Zn$_2$Mg$_2$Na$_4$SbAs$_3$ (space group #42) / HSE06 hybrid DFT (remark: doubtful: the cell and its end members may not have kept one structure) / mixing enthalpy with respect to P$\bar{4}$m2 Na$_2$MgZnAs$_2$ and P$\bar{4}$m2 Na$_2$MgZnSb$_2$ 9.803 meV/atom